DFT results

SrIn (Pm-3m) by DFT-r2SCAN => lowest principal plasma energy 5.68 eV, solar absorptance of a flat surface 33 %, plasmonic FOM (−Re ε/Im ε) at 633 nm 0.95, 633 nm reflectivity 65 %, VLT of a 10 nm film 38 %
CaDyS2 (Fd-3m), wavelength: 555, thickness: 200 by DFT-PBEsol => lowest principal plasma energy 4.64 eV, median-to-maximum ratio of the plasma frequencies along the three principal axes 1, energy width ΔE of the transparent range above the lowest plasmon resonance 1.21 eV, 555 nm reflectivity 5 %, plasmonic FOM (−Re ε/Im ε) at 555 nm 0.00, L* 38